Simulation summary

* Zn2Al (space group I4/mmm): SevenNet-0 (machine-learned potential) (remark: doubtful: it relaxed to a cell whose proportions differ from the given one's by over 8%) conventional cell volume 95.78 Å³, number of atoms in the cell 6, volume per atom 15.96 Å³
* tetragonal SnTi₅Sb₂ (space group I4/mcm, No. 140): r2SCAN conventional cell volume 597.4 Å³, number of atoms in the cell 32
* LaAgAl3 (space group I4mm): SevenNet-0 (machine-learned potential) conventional cell volume (10 atoms) 212.9 Å³
* tetragonal PbLaO₂Br (space group I4mm, No. 107): revTPSS conventional cell volume 219.7 Å³, number of formula units Z 2, volume per atom 21.97 Å³
* FeCoSi2 (space group R3): r2SCAN conventional cell volume (hexagonal axes, 48 atoms) 513.6 Å³
* orthorhombic Cu₂AuLa (space group Cmcm, No. 63): r2SCAN conventional cell volume (16 atoms) 308.3 Å³
* RaSrThSnO6 (space group R3): r2SCAN+rVV10 conventional cell volume (hexagonal axes) 477.3 Å³, number of atoms in the cell 30, volume per atom 15.91 Å³
* Mn3O4 (space group I41/amd): r2SCAN conventional cell volume (Z = 4) 312.5 Å³